| formula | space group | functional | electronic specific heat coefficient γ calculated with r2SCAN [mJ/(mol K²)] |
|---|---|---|---|
| Tb4Sc3Se7 | R-3m | r2SCAN with the coupling to phonons | 34.97 |
| BaCd | Pm-3m | r2SCAN with the coupling to phonons | 4.81 |
| NbPtGe | Pnma | r2SCAN with the coupling to phonons | 8.37 |
| Nb6IrAl | Pm-3 | r2SCAN with the coupling to phonons | 22.36 |
| Ti4WC5 | I4/m | r2SCAN with the coupling to phonons | 9.33 |
| BaCu | P63/mmc | r2SCAN with the coupling to phonons | 2.42 |
| NbSn2 | P6222 | r2SCAN with the coupling to phonons | 10.34 |
| AlB2 | P6/mmm | r2SCAN with the coupling to phonons | 1.22 |